DFT results

We ran r2SCAN meta-GGA on Ta8W7Au6 (space group C2/m) and found that its net magnetic moment μ is 0.0 μB per atom.